First-principles data

r²SCAN+rVV10 predicts that SiAsTe3 (space group P2/m, no. 10) has a total magnetic moment of 0.00 μB/formula unit. PBEsol predicts that Cs2PuCl6 (space group P-3m1, no. 164) has a net moment of 4.00 μB/formula unit.